First-principles data

We ran HSE06 + spin-orbit coupling on Cu2ZnSnTe3Se (Cm) and found that its intrinsic electrical conductivity divided by the relaxation time at 300 K is 0.0044 ×10¹⁸ per Ω m s, its intrinsic electrical conductivity divided by the relaxation time at 600 K is 0.18 ×10¹⁸ per Ω m s and its intrinsic electrical conductivity divided by the relaxation time at 900 K is 0.83 ×10¹⁸ per Ω m s. When Eu2TlIn3 (P3m1) is calculated with r²SCAN, the main component V_zz of the EFG tensor at Tl is 9.19 ×10²¹ V/m² and the (V_xx − V_yy)/V_zz at the Tl site is 0.00.